DFT results

Crystal, Space group, Method, Unit cell volume (24 atoms) [Å³], Volume per atom [Å³]
Nb₂VN₃, "C2/m, No. 12", SevenNet-l3i5 (machine-learned potential), 246.8, 10.28